DFT results

NH₄CsF₂ (space group #62), free carriers (electrons)
functional: HSE06 + SOC
thermopower at 900 K for a doping level of 1e+18 cm⁻³: -551 μV/K
thermopower at 900 K for a doping level of 1e+19 cm⁻³: -354 μV/K
thermopower at 900 K for a doping level of 1e+20 cm⁻³: -170 μV/K

PdSr (space group #63), free carriers (electrons)
functional: r2SCAN + SOC
remark: The undoped crystal's own electrons and holes change the coefficient by 10 μV/K or more up to 10²⁰ per cm³ at 300 K, up to 10²¹ at 600 K and up to 10²¹ at 900 K, and the second set's often at heavier doping and lower temperature too. Those values hang on the overlap, and on giving electrons and holes the same relaxation time
thermopower at 900 K for a doping level of 1e+18 cm⁻³: -19 μV/K
thermopower at 900 K for a doping level of 1e+19 cm⁻³: -19 μV/K
thermopower at 900 K for a doping level of 1e+20 cm⁻³: -24 μV/K
thermopower at 900 K for a doping level of 1e+21 cm⁻³: -51 μV/K

Y2TeS2 (space group Immm), holes
functional: HSE06 + SOC
thermopower at 900 K for a doping level of 1e+18 cm⁻³: 734 μV/K
thermopower at 900 K for a doping level of 1e+19 cm⁻³: 536 μV/K
thermopower at 900 K for a doping level of 1e+20 cm⁻³: 342 μV/K
thermopower at 900 K for a doping level of 1e+21 cm⁻³: 164 μV/K

SrY2F8 (space group C2/m), holes
functional: HSE06 + SOC
remark: The holes are so heavy that they may hop rather than move in bands, which the calculation assumes
thermopower at 900 K for a doping level of 1e+18 cm⁻³: 870 μV/K
thermopower at 900 K for a doping level of 1e+19 cm⁻³: 672 μV/K
thermopower at 900 K for a doping level of 1e+20 cm⁻³: 474 μV/K
thermopower at 900 K for a doping level of 1e+21 cm⁻³: 278 μV/K

Ag3VSe3S (space group R3m), electrons
functional: r2SCAN + SOC
remark: The undoped crystal's own electrons and holes change the coefficient by 10 μV/K or more up to 10¹⁹ per cm³ at 600 K and up to 10²⁰ at 900 K, and the second set's often at heavier doping and lower temperature too. Those values, of which some even have their sign reversed, hang on the gap, and on giving electrons and holes the same relaxation time. r2SCAN usually makes a gap too narrow. HSE06 gives these bands a gap of 1.53 eV; The electrons are so heavy that they may hop rather than move in bands, which the calculation assumes
thermopower at 900 K for a doping level of 1e+18 cm⁻³: 387 μV/K
thermopower at 900 K for a doping level of 1e+19 cm⁻³: 206 μV/K
thermopower at 900 K for a doping level of 1e+20 cm⁻³: -417 μV/K
thermopower at 900 K for a doping level of 1e+21 cm⁻³: -265 μV/K

BaCa₆O₁₇P₄ (space group #166), free carriers (electrons)
functional: r2SCAN + SOC
thermopower at 900 K for a doping level of 1e+18 cm⁻³: -577 μV/K
thermopower at 900 K for a doping level of 1e+19 cm⁻³: -380 μV/K
thermopower at 900 K for a doping level of 1e+20 cm⁻³: -191 μV/K
thermopower at 900 K for a doping level of 1e+21 cm⁻³: -47 μV/K

valentinite (diantimony trioxide), free holes
functional: r2SCAN + SOC
thermopower at 900 K for a doping level of 1e+18 cm⁻³: 697 μV/K
thermopower at 900 K for a doping level of 1e+19 cm⁻³: 499 μV/K
thermopower at 900 K for a doping level of 1e+20 cm⁻³: 306 μV/K
thermopower at 900 K for a doping level of 1e+21 cm⁻³: 143 μV/K

Zr₃Ba₂O₈ (space group #12), free carriers (electrons)
functional: r2SCAN + SOC
thermopower at 900 K for a doping level of 1e+18 cm⁻³: -749 μV/K
thermopower at 900 K for a doping level of 1e+19 cm⁻³: -550 μV/K
thermopower at 900 K for a doping level of 1e+20 cm⁻³: -354 μV/K
thermopower at 900 K for a doping level of 1e+21 cm⁻³: -175 μV/K

Li₂SeO₄·H₂O (space group #4), free carriers (electrons)
functional: HSE06 + SOC
thermopower at 900 K for a doping level of 1e+18 cm⁻³: -585 μV/K
thermopower at 900 K for a doping level of 1e+19 cm⁻³: -387 μV/K
thermopower at 900 K for a doping level of 1e+20 cm⁻³: -198 μV/K
thermopower at 900 K for a doping level of 1e+21 cm⁻³: -55 μV/K

Ti₃Ca₂O₈ (space group #12), free carriers (electrons)
functional: r2SCAN + SOC
thermopower at 900 K for a doping level of 1e+18 cm⁻³: -809 μV/K
thermopower at 900 K for a doping level of 1e+19 cm⁻³: -610 μV/K
thermopower at 900 K for a doping level of 1e+20 cm⁻³: -412 μV/K
thermopower at 900 K for a doping level of 1e+21 cm⁻³: -217 μV/K

pyrochlore lutetium stannate, free carriers (electrons)
functional: r2SCAN + SOC
thermopower at 900 K for a doping level of 1e+18 cm⁻³: -498 μV/K
thermopower at 900 K for a doping level of 1e+19 cm⁻³: -302 μV/K
thermopower at 900 K for a doping level of 1e+20 cm⁻³: -128 μV/K

HfMgF₆ (space group #148), free holes
functional: r2SCAN + SOC
remark: The holes are so heavy that they may hop rather than move in bands, which the calculation assumes
thermopower at 900 K for a doping level of 1e+18 cm⁻³: 921 μV/K
thermopower at 900 K for a doping level of 1e+19 cm⁻³: 723 μV/K
thermopower at 900 K for a doping level of 1e+20 cm⁻³: 524 μV/K
thermopower at 900 K for a doping level of 1e+21 cm⁻³: 326 μV/K

barium metaniobate (space group #55), free carriers (electrons)
functional: r2SCAN + SOC
thermopower at 900 K for a doping level of 1e+18 cm⁻³: -746 μV/K
thermopower at 900 K for a doping level of 1e+19 cm⁻³: -548 μV/K
thermopower at 900 K for a doping level of 1e+20 cm⁻³: -353 μV/K
thermopower at 900 K for a doping level of 1e+21 cm⁻³: -176 μV/K

In₃GeO₆ (space group #36), free holes
functional: r2SCAN + SOC
remark: The undoped crystal's own electrons and holes change the coefficient by 10 μV/K or more up to 10²¹ per cm³ at 300 K, up to 10²¹ at 600 K and up to 10²¹ at 900 K, and the second set's often at heavier doping and lower temperature too. Those values, of which some even have their sign reversed, hang on the overlap, and on giving electrons and holes the same relaxation time. r2SCAN can close a real gap. HSE06 gives these bands no gap
thermopower at 900 K for a doping level of 1e+18 cm⁻³: -2 μV/K
thermopower at 900 K for a doping level of 1e+19 cm⁻³: -2 μV/K
thermopower at 900 K for a doping level of 1e+20 cm⁻³: -2 μV/K
thermopower at 900 K for a doping level of 1e+21 cm⁻³: -6 μV/K

Mg3[BPO4(OH)3]2·6H2O (space group P-1), holes
functional: HSE06 + SOC
remark: The holes are so heavy that they may hop rather than move in bands, which the calculation assumes
thermopower at 900 K for a doping level of 1e+18 cm⁻³: 834 μV/K
thermopower at 900 K for a doping level of 1e+19 cm⁻³: 636 μV/K
thermopower at 900 K for a doping level of 1e+20 cm⁻³: 437 μV/K
thermopower at 900 K for a doping level of 1e+21 cm⁻³: 239 μV/K

MoCaSr₂O₆ (space group #59), free holes
functional: r2SCAN + SOC
thermopower at 900 K for a doping level of 1e+18 cm⁻³: 806 μV/K
thermopower at 900 K for a doping level of 1e+19 cm⁻³: 608 μV/K
thermopower at 900 K for a doping level of 1e+20 cm⁻³: 410 μV/K
thermopower at 900 K for a doping level of 1e+21 cm⁻³: 220 μV/K

Sr7H12Cl2 (space group P-6), holes
functional: HSE06 + SOC
thermopower at 900 K for a doping level of 1e+18 cm⁻³: 815 μV/K
thermopower at 900 K for a doping level of 1e+19 cm⁻³: 616 μV/K
thermopower at 900 K for a doping level of 1e+20 cm⁻³: 418 μV/K
thermopower at 900 K for a doping level of 1e+21 cm⁻³: 219 μV/K

Li4TaNb3O12 (space group R3), holes
functional: r2SCAN + SOC
thermopower at 900 K for a doping level of 1e+18 cm⁻³: 901 μV/K
thermopower at 900 K for a doping level of 1e+19 cm⁻³: 703 μV/K
thermopower at 900 K for a doping level of 1e+20 cm⁻³: 505 μV/K
thermopower at 900 K for a doping level of 1e+21 cm⁻³: 308 μV/K

PtK₂Te₂ (space group #71), free holes
functional: r2SCAN + SOC
remark: The undoped crystal's own electrons and holes change the coefficient by 10 μV/K or more up to 10¹⁹ per cm³ at 900 K, and the second set's often at heavier doping and lower temperature too. Those values, of which some even have their sign reversed, hang on the gap, and on giving electrons and holes the same relaxation time. r2SCAN usually makes a gap too narrow. HSE06 gives these bands a gap of 1.39 eV
thermopower at 900 K for a doping level of 1e+18 cm⁻³: -108 μV/K
thermopower at 900 K for a doping level of 1e+19 cm⁻³: 564 μV/K
thermopower at 900 K for a doping level of 1e+20 cm⁻³: 418 μV/K
thermopower at 900 K for a doping level of 1e+21 cm⁻³: 220 μV/K

Ga₂CaSe₂S₂ (space group #66), free carriers (electrons)
functional: HSE06 + SOC
thermopower at 900 K for a doping level of 1e+18 cm⁻³: -651 μV/K
thermopower at 900 K for a doping level of 1e+19 cm⁻³: -454 μV/K
thermopower at 900 K for a doping level of 1e+20 cm⁻³: -264 μV/K
thermopower at 900 K for a doping level of 1e+21 cm⁻³: -102 μV/K

Sr(OH)2·H2O (space group Pmc21), electrons
functional: HSE06 + SOC
thermopower at 900 K for a doping level of 1e+18 cm⁻³: -546 μV/K
thermopower at 900 K for a doping level of 1e+19 cm⁻³: -349 μV/K
thermopower at 900 K for a doping level of 1e+20 cm⁻³: -166 μV/K

BeZnO₂ (space group #122), free holes
functional: HSE06 + SOC
thermopower at 900 K for a doping level of 1e+18 cm⁻³: 855 μV/K
thermopower at 900 K for a doping level of 1e+19 cm⁻³: 657 μV/K
thermopower at 900 K for a doping level of 1e+20 cm⁻³: 459 μV/K
thermopower at 900 K for a doping level of 1e+21 cm⁻³: 267 μV/K

SbAs₃Se₆ (space group #11), free holes
functional: HSE06 + SOC
thermopower at 900 K for a doping level of 1e+18 cm⁻³: 247 μV/K
thermopower at 900 K for a doping level of 1e+19 cm⁻³: 467 μV/K
thermopower at 900 K for a doping level of 1e+20 cm⁻³: 279 μV/K
thermopower at 900 K for a doping level of 1e+21 cm⁻³: 108 μV/K

Y11Nb3O24 (space group P1), electrons
functional: r2SCAN + SOC
remark: The electrons are so heavy that they may hop rather than move in bands, which the calculation assumes
thermopower at 900 K for a doping level of 1e+18 cm⁻³: -761 μV/K
thermopower at 900 K for a doping level of 1e+19 cm⁻³: -562 μV/K
thermopower at 900 K for a doping level of 1e+20 cm⁻³: -364 μV/K
thermopower at 900 K for a doping level of 1e+21 cm⁻³: -162 μV/K

Ni₃Hf (space group #166), free holes
functional: HSE06 + SOC
thermopower at 900 K for a doping level of 1e+18 cm⁻³: 5 μV/K
thermopower at 900 K for a doping level of 1e+19 cm⁻³: 5 μV/K
thermopower at 900 K for a doping level of 1e+20 cm⁻³: 6 μV/K
thermopower at 900 K for a doping level of 1e+21 cm⁻³: 19 μV/K

KZn₂BO₃Cl₂ (space group #155), free carriers (electrons)
functional: r2SCAN + SOC
thermopower at 900 K for a doping level of 1e+18 cm⁻³: -549 μV/K
thermopower at 900 K for a doping level of 1e+19 cm⁻³: -352 μV/K
thermopower at 900 K for a doping level of 1e+20 cm⁻³: -168 μV/K

Dion–Jacobson phase Nb₃Sr₂CsO₁₀, free carriers (electrons)
functional: HSE06 + SOC
thermopower at 900 K for a doping level of 1e+18 cm⁻³: -526 μV/K
thermopower at 900 K for a doping level of 1e+19 cm⁻³: -328 μV/K
thermopower at 900 K for a doping level of 1e+20 cm⁻³: -133 μV/K

Ti₃Pb₂O₈ (space group #12), free carriers (electrons)
functional: HSE06 + SOC
thermopower at 900 K for a doping level of 1e+18 cm⁻³: -724 μV/K
thermopower at 900 K for a doping level of 1e+19 cm⁻³: -526 μV/K
thermopower at 900 K for a doping level of 1e+20 cm⁻³: -331 μV/K
thermopower at 900 K for a doping level of 1e+21 cm⁻³: -160 μV/K

cubic barium bismuth oxide (space group #225), free holes
functional: HSE06 + SOC
thermopower at 900 K for a doping level of 1e+18 cm⁻³: -48 μV/K
thermopower at 900 K for a doping level of 1e+19 cm⁻³: -15 μV/K
thermopower at 900 K for a doping level of 1e+20 cm⁻³: 205 μV/K
thermopower at 900 K for a doping level of 1e+21 cm⁻³: 118 μV/K

orthorhombic AIS, free holes
functional: r2SCAN + SOC
remark: The undoped crystal's own electrons and holes change the coefficient by 10 μV/K or more up to 10¹⁸ per cm³ at 900 K, and the second set's often at heavier doping and lower temperature too. Those values hang on the gap, and on giving electrons and holes the same relaxation time. r2SCAN usually makes a gap too narrow. HSE06 gives these bands a gap of 1.61 eV
thermopower at 900 K for a doping level of 1e+18 cm⁻³: 518 μV/K
thermopower at 900 K for a doping level of 1e+19 cm⁻³: 539 μV/K
thermopower at 900 K for a doping level of 1e+20 cm⁻³: 346 μV/K
thermopower at 900 K for a doping level of 1e+21 cm⁻³: 165 μV/K

IrSbAs (space group P21/c), holes
functional: HSE06 + SOC
thermopower at 900 K for a doping level of 1e+18 cm⁻³: 685 μV/K
thermopower at 900 K for a doping level of 1e+19 cm⁻³: 498 μV/K
thermopower at 900 K for a doping level of 1e+20 cm⁻³: 304 μV/K
thermopower at 900 K for a doping level of 1e+21 cm⁻³: 134 μV/K

MgSeO3 (space group Pnma), holes
functional: r2SCAN + SOC
thermopower at 900 K for a doping level of 1e+18 cm⁻³: 797 μV/K
thermopower at 900 K for a doping level of 1e+19 cm⁻³: 599 μV/K
thermopower at 900 K for a doping level of 1e+20 cm⁻³: 401 μV/K
thermopower at 900 K for a doping level of 1e+21 cm⁻³: 207 μV/K